Computed values

Within DFT (r2SCAN), GaAl4As5 in I-4m2 is found to have a lowest optical phonon frequency at Γ (imaginary shown as negative) of 70.11 cm^-1, a κl,avg (300 K) of 47.44 W/(m K), a 300 K lattice thermal conductivity (LTC) transverse to the c axis of 55.14 W/(m K) and an average κL at 300 K (isotopically pure) of 47.87 W/(m K).
AuFr3I6 in Immm was studied in r2SCAN+rVV10, where its cell volume per atom equals 48.4 Å³ per atom.
A neutral In vacancy in BiIn4Se3 in I4/mmm was studied in r2SCAN+rVV10, where its total magnetic moment difference (cell with one vacancy minus perfect cell) equals 0.00 Bohr magnetons.
Within DFT (r2SCAN), a Mn5Ge3(11-22) slab in P63/mcm is found to have a surface energy σ of 1.20 J/m2.
La4AsSe3 in Cmmm was studied in r2SCAN+rVV10, where its plasma frequency ωp equals 4.39 eV, its root mean square (RMS) electron velocity on the Fermi surface equals 6.63 ×10⁵ m/s, its ρ0λ product equals 17.6 ×10⁻¹⁶ Ω m², its lowest plasma frequency ωp equals 4.26 eV, its Drude plasma energy (maximum over directions) equals 4.54 eV and its ρ × λ (best axis) equals 17.0 ×10⁻¹⁶ Ω m².
Within DFT (r2SCAN), the (001) surface of Mg30CdZnO32 in P4/mmm (ending in Mg7CdO8 over Mg8O7, from the bulk band edges) is found to have an E_vac − E_CBM of 0.25 eV.
AlY3Te6 in R-3 (lattice fixed to that of Sc3AlTe6) was studied in DFT-PBEsol, where its electronic density of states near the Fermi level (within about 0.2 eV) equals 0.151 states/eV per atom.
Within DFT (r2SCAN), W3Ti in Immm is found to have a mass per unit volume of 15.71 g/cm³, an E_hull (compound itself excluded from the hull) of 23 meV per atom, an energy of cohesion of 7.20 eV/atom and an electronic density of states at the Fermi level N(EF) of 0.74 per eV per atom.